* Ni5Mn3O12 [R-3]: r²SCAN+U conventional cell volume (hexagonal axes) 1126 Å³, number of atoms in the cell 120
* Ta2WNi [P4/mmm]: HSEsol volume of the conventional unit cell 60.94 Å³, number of atoms in the cell 4
* GaIn2N2As [P3m1]: DFT (LDA) cell volume (6 atoms) 102.6 Å³
* RuRh3 [P4/mmm]: DFT-PBEsol unit cell volume (4 atoms) 53.83 Å³